{"formula": "Ba2MnMoO6", "sg": "I4/mmm", "xc": "RPBE", "remark": "not the ground state", "cell volume (Z = 2) [Å³]": 288.5}
{"formula": "Ti2GaN", "sg": "R3m, #160", "xc": "PBEsol", "cell volume (hexagonal axes) [Å³]": 152.0, "number of formula units Z": 3}
{"formula": "GdTi2Ir2", "sg": "I4/mmm, #139", "xc": "r2SCAN", "cell volume [Å³]": 193.3, "number of formula units Z": 2, "volume per atom [Å³]": 19.33}
{"formula": "Ta2VRe3", "sg": "P63/mmc", "xc": "r2SCAN", "cell volume [Å³]": 191.0, "number of formula units Z": 2}
{"formula": "CsKCdS2", "sg": "P3m1, #156", "xc": "PBEsol", "cell volume [Å³]": 157.1, "number of formula units Z": 1, "volume per atom [Å³]": 31.43}
{"formula": "Sc2O2ClBr", "sg": "Pmm2, #25", "xc": "r2SCAN+D3(BJ)", "cell volume (6 atoms) [Å³]": 115.8, "volume per atom [Å³]": 19.29}
{"formula": "Sn2BiSbSe6", "sg": "R3, #146", "xc": "PBEsol+D3(BJ)", "cell volume (hexagonal axes) [Å³]": 787.6, "number of formula units Z": 3}
{"formula": "fergusonite DyNbO4", "xc": "r2SCAN", "cell volume [Å³]": 294.2, "number of formula units Z": 4, "volume per atom [Å³]": 12.26}
{"formula": "InGa3N3Sb", "sg": "Pmm2", "xc": "PBE", "cell volume (8 atoms) [Å³]": 128.7}
{"formula": "TiSiSe", "sg": "P4/nmm, #129", "xc": "r2SCAN", "cell volume [Å³]": 105.0, "number of atoms in the cell": 6, "volume per atom [Å³]": 17.50}
{"formula": "CaNiSi2", "sg": "P6_3/mmc, #194", "xc": "r2SCAN", "cell volume [Å³]": 137.7, "number of atoms in the cell": 8, "volume per atom [Å³]": 17.22}
{"formula": "Pb3SnSeTe3", "sg": "P4/mmm", "xc": "PET-OMat-S (machine-learned potential)", "cell volume (8 atoms) [Å³]": 268.1}